Computed values

DFT-HSE06 run on monoclinic Tl₂WCl₂F₄ [C2/m, No. 12] finished: calculated min. direct gap = 2.53 eV
DFT-HSE06 run on trigonal InGa₃P₄ [P3m1, No. 156], -1.2% biaxial strain in the (10-10) plane finished: calculated minimum direct band gap = 1.572 eV, ΔE vs. the undeformed cell = 3.511 meV atom⁻¹, mean in-plane normal stress in the tension-positive convention = -2.192 GPa
DFT-r2SCAN run on hexagonal CaNbGe₃ [P6₃/mmc, No. 194] finished: ρλ figure of merit along the worst transport axis = 31.2 ×10⁻¹⁶ Ω m²
AM05 run on hexagonal DyCuGe [P6₃mc, No. 186] finished: volume per atom = 18.1 Å3/atom
r2SCAN+U run on tetragonal CaCuMg₆O₈ [P4/mmm, No. 123] finished: n(Cu 3d) per atom summed over filled states = 9.3, occupied Cu 3d band centre relative to E_F = -4.19 eV, n(O 2p) per atom summed over filled states = 5.4, occupied O 2p band centre relative to E_F = -3.54 eV
DFT-r2SCAN run on La3IrIn3Si2 [P-62m] finished: electronic density of states at the Fermi level N(E_F) = 0.27 per eV per atom
HSE06 with spin–orbit coupling run on Ge₀.₉₃₇₅Sn₀.₀₆₂₅/Si₀.₄₆₈₇₅Ge₀.₅₃₁₂₅ interface, (001) orientation, at the in-plane lattice constant of Ge finished: CBO (Si₀.₄₆₈₇₅Ge₀.₅₃₁₂₅ − Ge₀.₉₃₇₅Sn₀.₀₆₂₅) = -0.265 eV, VBO (Ge₀.₉₃₇₅Sn₀.₀₆₂₅ − Si₀.₄₆₈₇₅Ge₀.₅₃₁₂₅) = 0.400 eV, calculated band gap E_g of Ge₀.₉₃₇₅Sn₀.₀₆₂₅ = 0.546 eV, calculated band gap E_g of Si₀.₄₆₈₇₅Ge₀.₅₃₁₂₅ = 0.681 eV
DFT-r2SCAN run on tetragonal Cu₃Sn [I4/mmm, No. 139], neutral interstitial carbon atom, 32-atom cell finished: largest host-atom relaxation distance = 0.351 Å
r2SCAN with spin–orbit coupling run on monoclinic Y₄Te₃Se₂S₂ [C2/m, No. 12], holes finished: S (300 K, doping 1e+18 cm⁻³) = 666 uV/K, S (300 K, doping 1e+19 cm⁻³) = 468 uV/K, S (300 K, doping 1e+20 cm⁻³) = 274 uV/K, S (300 K, doping 1e+21 cm⁻³) = 97 uV/K
r2SCAN0 run on orthorhombic barium orthogermanate (Ba₂GeO₄) [Pnma, No. 62] finished: static k value = 17.6
DFT-HSE06 run on rutile (titanium dioxide), substitutional niobium on the titanium site paired with an interstitial hydrogen atom (remark: sensitive to the host's soft mode) finished: metastable (+2/+1) defect level above the top of the valence band = 3.19 eV, metastable (+2/+1) defect level below the bottom of the conduction band = 0.20 eV, metastable (+1/0) defect level above the top of the valence band = 3.16 eV, metastable (+1/0) defect level below the bottom of the conduction band = 0.23 eV
DFT-HSE06 run on PbMnO3 [C2/c] finished: calculated min. direct gap = 2.20 eV, calculated band gap with SOC = 2.17 eV